Simulation summary

K₃LiTh₂O₆ (C2/m) by r²SCAN -> lithium electric field gradient (V_zz) 0.08 ×10²¹ V/m², EFG asymmetry (Li) 0.49, modulus of the lithium nuclear quadrupole coupling e²Qq/h 0.077 MHz, Li NQR frequency ν_NQR (highest line) 0.040 MHz, thorium electric field gradient (V_zz) 40.3 ×10²¹ V/m², EFG asymmetry (Th) 0.09
Mg₂Au₂Bi (P4/mbm) by r²SCAN -> unscreened free-electron (Drude) plasma energy 7.10 eV, minimum unscreened plasma energy over polarizations 6.29 eV, first (lowest) plasmon energy 10.68 eV, plasmonic quality factor −ε_1/ε_2 at 633 nm 0.30, solar energy absorption of an opaque layer 24 %, luminous transmittance of a 10 nm thick film 15 %
AuCuSn₃ (P1̄) by HSE -> calculated energy band gap 0.00 eV
KRh₂SbP (I4mm) by r²SCAN -> ratio of absorption cross-section to particle volume for a small sphere suspended in water at wavelengths of 400 to 700 nm 14 μm²/μm³, ratio of absorption cross-section to particle volume for a small sphere suspended in water at wavelengths of 700 to 1350 nm 7.1 μm²/μm³
Ru₂Sn₃ (Pcca) by r²SCAN -> ε″ (interband, 3 eV) 17, ε″ (interband, 5 eV) 19
LiScI₄ (C2/m), nanosheet, 1 monolayer by r²SCAN+D3(BJ) -> cleavage energy E_cl 0.20 J m⁻²
Cmcm YSi(010) on P-62m CaAgAs(10-10) by r²SCAN+rVV10 -> shortest nearest-neighbour distance across the interface 2.59 angstrom, interfacial dipole -1.19 eV
CaLa2PdPt2Sn3 (Amm2) by r²SCAN -> modulus of the lanthanum nuclear quadrupole coupling e²Qq/h 38.8 MHz, La NQR frequency ν_NQR (highest line) 8.20 MHz, palladium electric field gradient (V_zz) 1.08 ×10²¹ V/m², EFG asymmetry (Pd) 0.27, modulus of the palladium nuclear quadrupole coupling e²Qq/h 17.3 MHz